Simulation summary

DFT-r2SCAN run on Zn5GaAl6 [P2/m] finished: real part of the relative permittivity at 633 nm = -24, imaginary dielectric function ε_2(633 nm) = 36